Compound & Symmetry & System & Method & Result \\
\hline
LiIrGa2 & Fm-3m & - & r2SCAN+rVV10 & density 10.37 g/cm³; energy above competing phases -13 meV/atom; cohesive energy 4.35 eV/atom; states at Fermi level 0.35 per eV per atom \\
Li2C5O5·2H2O & C2/c, monoclinic & - & r2SCAN+rVV10 & computed band gap 1.87 eV \\
TaNb6WC4 & P3m1, trigonal & -1% isotropic strain within the (0001) plane & r2SCAN & density of states within about 0.4 eV of the Fermi level 0.375 states/eV per atom; energy relative to the unstrained cell 4.617 meV/atom; mean in-plane stress, positive in tension -5.479 GPa \\
Cr2O5 & Pmmn, orthorhombic & - & r2SCAN+U+rVV10 & mean Bader basin volume (Cr) 7.0 Å³; mean Bader basin volume (O) 14.4 Å³ \\